| compound | space group | method | remark | result |
|---|---|---|---|---|
| LaCuNiP₂ | I-4m2, no. 119 | DFT-LDA | - | conventional cell volume 154.6 Å³; number of formula units Z 2; volume per atom 15.46 Å³ |
| Rb₂WCl₆ | Fm-3m, no. 225 | GGA-PBE | - | conventional cell volume 1084 Å³; number of atoms in the cell 36; volume per atom 30.11 Å³ |
| CaAsP | Pna2₁, no. 33 | HSE06 hybrid DFT | - | conventional cell volume (12 atoms) 346.9 Å³ |
| Pb₃HgS₂Se₂ | R3m, no. 160 | HISS | - | conventional cell volume (hexagonal axes) 641.1 Å³; number of formula units Z 3 |
| ScInAl₂O₆ | R3, no. 146 | vdW-DF-cx | - | conventional cell volume (hexagonal axes) 313.8 Å³; number of formula units Z 3 |
| Sc₂Ni₃CuSi₄ | P-4m2, no. 115 | r2SCAN meta-GGA | - | conventional cell volume 137.9 Å³; number of formula units Z 1 |
| InBi | P4/nmm, no. 129 | r2SCAN meta-GGA | doubtful: it relaxed to a cell whose proportions differ from the given one's by over 8% | conventional cell volume (4 atoms) 126.6 Å³ |
| hcp Zn | P6₃/mmc, no. 194 | DFT-LDA | - | conventional cell volume 26.96 Å³; number of atoms in the cell 2; volume per atom 13.48 Å³ |
| Ca₂Zn₃ | P-3m1, no. 164 | PET-OMat-S (machine-learned potential) | - | conventional cell volume (5 atoms) 132.5 Å³ |
| Rb2CdI4 | I4/mmm | MS2 | - | conventional cell volume (14 atoms) 643.4 Å³; volume per atom 45.96 Å³ |
| Cs₃RbOBr₂ | Immm, no. 71 | r2SCAN+rVV10 | - | conventional cell volume (14 atoms) 554.7 Å³; volume per atom 39.62 Å³ |
| Zn2HfGeO6 | R3 | r2SCAN meta-GGA | - | conventional cell volume (hexagonal axes) 319.9 Å³; number of formula units Z 3; volume per atom 10.66 Å³ |
| Pb₂Sn₃HgS₆ | Cm, no. 8 | r2SCAN meta-GGA | - | conventional cell volume (24 atoms) 623.4 Å³ |
| (N₂S₃)(AsF₆)₂ | C2, no. 5 | r2SCAN+D4 | - | conventional cell volume 549.1 Å³; number of formula units Z 2 |
| Mg₃HgTe₄ | P-43m, no. 215 | AM05 | - | conventional cell volume 272.0 Å³; number of formula units Z 1 |
| Hf₂InS | P-6m2, no. 187 | r2SCAN meta-GGA | - | conventional cell volume 79.00 Å³; number of atoms in the cell 4 |
| SrLaAu₂Ge₂ | Imm2, no. 44 | r2SCAN meta-GGA | - | conventional cell volume 295.2 Å³; number of formula units Z 2; volume per atom 24.60 Å³ |
| PdNiCu₄ | P4/mmm, no. 123 | PET-OMat-S (machine-learned potential) | - | conventional cell volume (Z = 1) 73.36 Å³ |
| InAl₅AsSb₅ | P3m1, no. 156 | HSE06 hybrid DFT | - | conventional cell volume (12 atoms) 350.0 Å³ |
| tetragonal Mo₂B | I4/mcm, no. 140 | r2SCAN meta-GGA | - | conventional cell volume 145.7 Å³; number of atoms in the cell 12 |
| MgCrO₄ | I4₁/amd, no. 141 | GGA-PBEsol | - | conventional cell volume (24 atoms) 268.5 Å³ |
| Ti₃Sn | Pmmn, no. 59 | r2SCAN meta-GGA | - | conventional cell volume (8 atoms) 142.8 Å³; volume per atom 17.85 Å³ |
| TlAl₃Te₅ | Cmcm, no. 63 | r2SCAN+rVV10 | - | conventional cell volume 1170 Å³; number of atoms in the cell 36 |
| Cu₂NCl | C2, no. 5 | PBE+D4 | - | conventional cell volume 116.8 Å³; number of formula units Z 2 |
| Cs₂HgPbCl₆ | Fm-3m, no. 225 | r2SCAN50 | - | conventional cell volume (40 atoms) 1300 Å³; volume per atom 32.49 Å³ |
| RhCu₅ | P-3m1, no. 164 | r2SCAN meta-GGA | - | conventional cell volume (Z = 1) 72.07 Å³; volume per atom 12.01 Å³ |
| La3Y13O24 | P1 | r2SCAN meta-GGA | - | conventional cell volume 622.0 Å³; number of atoms in the cell 40; volume per atom 15.55 Å³ |
| Ti4Mo2NiRh | P4/mmm | r2SCAN meta-GGA | - | conventional cell volume 117.8 Å³; number of atoms in the cell 8; volume per atom 14.73 Å³ |
| Nb₅TcGe₄ | P4/m, no. 83 | r2SCAN meta-GGA | - | conventional cell volume (10 atoms) 163.4 Å³ |
| FeNiAl₂ | Fm-3m, no. 225 | r2SCAN meta-GGA | - | conventional cell volume (16 atoms) 189.4 Å³ |
| Ag3AlGe2 | P63/mmc | r2SCAN meta-GGA | - | conventional cell volume (Z = 2) 209.0 Å³ |
| NbCu₄In₅ | P4/mmm, no. 123 | r2SCAN meta-GGA | - | conventional cell volume 182.4 Å³; number of formula units Z 1; volume per atom 18.24 Å³ |